DFT results

1. Rh3Ni3Sc2B4 (Cmmm): optB88-vdW (remark: doubtful: the cell and its end members may not have kept one structure) energy relative to the composition-weighted average of ScRh3B2 and ScNi3B2 in their P6/mmm forms 7.489 meV/atom